Calculations on VNi2P3 in Pmc21 with r²SCAN yield a DOS at EF of 0.44 per eV per atom.